First-principles data

a calculation of effective masses (r2SCAN on HSE06's structure, without spin-orbit coupling) run on tetragonal Sn2Ba3O7 (space group I4/mmm) finished: avg. mh* = 3.43 mₑ, electron density-of-states effective mass = 0.39 mₑ, smallest principal value of the conduction-band effective mass tensor = 0.33 mₑ, maximum directional electron effective mass = 0.62 mₑ, vertical energy gap from the conduction band edge to the next band up = 1.84 eV, hole density-of-states effective mass = 9.60 mₑ